When NbSb2(10-1) covered by LaCd(111) is calculated with r2SCAN+rVV10, the work of interfacial separation is 2.24 J/m², the shortest interatomic distance across the interface is 2.99 angstrom and the contact potential difference (CPD) is -2.37 eV.

We ran r2SCAN+rVV10 on the CuZn(110)/N-terminated Ta2N(−12−11) interface and found that its work of separation (WoS) is 2.63 J/m², its adhesion work (no more than twice the surface energy of the metal) is 2.63 J/m², its wetting angle θ is 51 deg and its interfacial separation is 1.40 angstrom.

When CaZnF4(112) covered by RbHoO2(10-14) is calculated with r2SCAN+rVV10, the work of interfacial separation is 0.99 J/m², the shortest interatomic distance across the interface is 1.91 angstrom and the interface dipole Δ is -2.91 eV.

When the Au(001)/Si-terminated W5Si3(110) interface is calculated with r2SCAN+rVV10, the work of separation (WoS) is 2.55 J/m², the adhesion work (no more than twice the surface energy of the metal) is 2.55 J/m² and the interfacial separation is 1.68 angstrom.

When P42/mnm MgF2(100) on I-42d CdSnAs2(101) is calculated with r2SCAN+rVV10, the work of interfacial separation is 0.26 J/m², the shortest interatomic distance across the interface is 2.45 angstrom and the interface dipole Δ is 0.36 eV.

We ran r2SCAN+rVV10 on R-3m RbTmO2(0001) on Fm-3m KBr(110) and found that its work of interfacial separation is 0.142 J/m², its shortest interatomic distance across the interface is 3.50 angstrom and its interface dipole Δ is -0.451 eV.

We ran r2SCAN+rVV10 on NdRhO3(011) covered by ScAl3N4(010) [wurtzite (11-20)] and found that its work of interfacial separation is 2.19 J/m², its shortest interatomic distance across the interface is 1.79 angstrom and its interface dipole Δ is 0.0386 eV.

When PtAl(110) covered by Li(110), coincidence cell 3 is calculated with r2SCAN+rVV10, the work of interfacial separation is 2.68 J/m², the shortest interatomic distance across the interface is 2.47 angstrom and the contact potential difference (CPD) is -1.51 eV.

When orthorhombic BaTiO3(100) covered by rhombohedral InSe(0001) is calculated with r2SCAN+rVV10, the work of interfacial separation is 0.34 J/m², the shortest interatomic distance across the interface is 3.04 angstrom and the interface dipole Δ is -0.11 eV.

When the Ba(110)/N-terminated Ta2N(0001) interface is calculated with r2SCAN+rVV10, the work of separation (WoS) is 1.96 J/m², the adhesion work (no more than twice the surface energy of the metal) is 0.80 J/m², the wetting angle θ is 0 deg and the interfacial separation is 2.04 angstrom.

When rhombohedral InSe(0001) covered by GaAs(111)B is calculated with r2SCAN+rVV10, the work of interfacial separation is 0.342 J/m², the shortest interatomic distance across the interface is 2.53 angstrom and the interface dipole Δ is 0.555 eV.

We ran r2SCAN+rVV10 on RbNdSe2(10-11) covered by ThNi2(10-10) (remark: this method failed a lab check: work of separation) and found that its work of interfacial separation is 1.26 J/m².

We ran r2SCAN+rVV10 on P-62m TaN(10-11) on Pnma Cd2GeAs4(001) (remark: this method failed a lab check: work of separation) and found that its work of interfacial separation is 1.38 J/m².

We ran r2SCAN+rVV10 on Fm-3m NbC(100) on Fm-3m TaC(100) and found that its work of interfacial separation is 3.77 J/m², its shortest interatomic distance across the interface is 2.23 angstrom and its contact potential difference (CPD) is 0.0890 eV.

We ran r2SCAN+rVV10 on Ta2C(01-11) covered by Zr5Te4(110) and found that its work of interfacial separation is 1.84 J/m², its shortest interatomic distance across the interface is 2.37 angstrom and its contact potential difference (CPD) is -0.95 eV.

We ran r2SCAN+rVV10 on Cu2O(110) covered by ZnIn2Te4(001), coincidence cell 2 and found that its work of interfacial separation is 1.11 J/m², its shortest interatomic distance across the interface is 2.19 angstrom and its interface dipole Δ is -0.00267 eV.